aluminum antimonate in Pna2$_{1}$, no. 33, gap: G0W0, wavelength: 589, thickness: 500 by an independent-particle absorption spectrum (r²SCAN+rVV10, shifted to G0W0's gap) => calculated blueshift of the optical absorption onset from the electronic band gap 0.10 eV, optical constant n at 589 nm 1.86, 589 nm birefringence 0.056
BaIn$_{4}$Te$_{7}$ in Pmn2$_{1}$, no. 31 by an independent-particle absorption spectrum (r²SCAN+rVV10, shifted to HSE06's gap) => calculated blueshift of the optical absorption onset from the electronic band gap 0.19 eV
AgMgInSe3 in Cm by an independent-particle absorption spectrum (r²SCAN, shifted to HSE06's gap) => calculated blueshift of the optical absorption onset from the electronic band gap 0.19 eV, 589 nm birefringence 0.152, optical constant n at 589 nm 2.71
thorium oxytelluride in P4/nmm, no. 129, gap: own, wavelength: 589, thickness: 500 by DFT (r2SCAN) => calculated blueshift of the optical absorption onset from the electronic band gap 0.74 eV, calculated Kane energy E$_{P}$ of the lowest direct interband transition 0.00 eV, optical constant n at 589 nm 3.47, 589 nm birefringence 0.208